Computed values

With HSE06 + SOC, we obtain for holes in Na2AuSb (Cmcm) a peak τ-scaled power factor σS²/τ at 300 K of 17 ×10¹⁰ W/(m K² s), a peak τ-scaled power factor σS²/τ at 600 K of 45 ×10¹⁰ W/(m K² s) and a peak τ-scaled power factor σS²/τ at 900 K of 81 ×10¹⁰ W/(m K² s).
Calculations on LaYCo2Si2 (P4mm, #99) with r²SCAN yield a stiffness matrix element C11 of 168 GPa, a stiffness matrix element C12 of 25.1 GPa, a stiffness matrix element C13 of 52.5 GPa, a stiffness matrix element C33 of 71.7 GPa, a stiffness matrix element C44 of 37.6 GPa and a stiffness matrix element C66 of 87.0 GPa.
With r²SCAN with HSE06 band edges, we obtain for InGaP2(001) contacted by MoAl5 (remark: this method failed its lab check) a hole Schottky barrier of 1.20 eV.
Calculations on VFeCoSn (F-43m, #216) with r²SCAN yield an imaginary part of the interband dielectric function at 0.5 eV of 17, an imaginary part of the interband dielectric function at 0.75 eV of 27, an imaginary part of the interband dielectric function at 1 eV of 42, an imaginary part of the interband dielectric function at 1.25 eV of 42, an imaginary part of the interband dielectric function at 1.5 eV of 32 and an imaginary part of the interband dielectric function at 2 eV of 23.
Calculations on C7H7IN2O3 (P-1, #2) with r²SCAN+rVV10 yield a band-gap shift per unit pressure of -101 meV/GPa, a calculated ∂Eg/∂(ln V) of 1.26 eV, a calculated direct-gap volume deformation potential aV of 1.34 eV and a B of 12.5 GPa.
Calculations on Cr3GaC2 (P6_3/mmc, #194) with r²SCAN yield a stiffness matrix element C11 of 205 GPa, a stiffness matrix element C12 of 134 GPa, a stiffness matrix element C13 of 96.8 GPa, a stiffness matrix element C33 of 286 GPa and a stiffness matrix element C44 of 106 GPa.
With r²SCAN, we obtain for BaVO2(PO4) (P2_1/c, #14) a me*[010] of 10 m_0, a me* at 38° from the (100) plane normal of 11 m_0 and an effective electron mass at 38° to the c direction of 22 m_0.
With r²SCAN, we obtain for the (010) surface plane of BaHf2F11 (Ibam, #72) (a half-occupied layer of BaF termination above 2 F) an outward relaxation of surface Ba atoms relative to the slab center of -0.39 angstrom and an outward relaxation of surface F atoms relative to the slab center of -0.16 angstrom.